{"formula": "Sr2SeO", "sg": "P4/mmm", "xc": "PET-OMAD-S (machine-learned potential)", "volume of the conventional unit cell (Z = 1) [Å³]": 96.86}
{"formula": "GeSn2", "sg": "No. 156", "xc": "PBEsol", "volume of the conventional unit cell [Å³]": 370.2, "number of formula units Z": 4}
{"formula": "Co2H2Ti3", "sg": "No. 139", "xc": "r2SCAN", "volume of the conventional unit cell (Z = 2) [Å³]": 149.0, "volume per atom [Å³]": 10.64}
{"formula": "CaLa7Zn2", "sg": "Amm2", "xc": "PBEsol", "volume of the conventional unit cell [Å³]": 622.7, "number of formula units Z": 2}
{"formula": "TaNiAl", "sg": "F-43m", "xc": "r2SCAN", "volume of the conventional unit cell [Å³]": 189.0, "number of atoms in the cell": 12}
{"formula": "CoDySi", "sg": "No. 62", "xc": "r2SCAN", "volume of the conventional unit cell (12 atoms) [Å³]": 198.0, "volume per atom [Å³]": 16.50}
{"formula": "CuMg2InS4", "sg": "I-42m", "xc": "HSEsol", "volume of the conventional unit cell (Z = 2) [Å³]": 344.8, "volume per atom [Å³]": 21.55}
{"formula": "ScZn4Zr5", "sg": "No. 123", "xc": "PBEsol", "volume of the conventional unit cell [Å³]": 188.5, "number of atoms in the cell": 10}